| crystal | symmetry | method | result | experiment |
|---|---|---|---|---|
| Mn7Pd9 | I4/mmm | DFT-PBEsol | electron-phonon coupling strength in the minority spin channel 0.059; λtr (minority spin) 0.066 | - |
| spinel CuCr2Te4 | - | DFT-PBEsol | electron-phonon coupling strength in the minority spin channel 0.14; λtr (minority spin) 0.14 | - |
| YScPt2Ga2 intermetallic | No. 164 | PBEsol+SOC | electron–phonon coupling constant λ 0.62; relative contribution of the three lowest phonon branches to λ 57 %; SC transition temperature (Tc) 1.3 K; Tc^aniso 1.3 K; Tc^McMillan 1.6 K; Tc^AD 1.6 K | - |
| C40 TaSi2 | - | DFT (r2SCAN) | electron–phonon coupling constant λ 0.38; relative contribution of the three lowest phonon branches to λ 31 %; SC transition temperature (Tc) 0.27 K; Tc^aniso 0.29 K; Tc^McMillan 0.32 K; Tc^AD 0.32 K | superconducting temperature 0.353 K |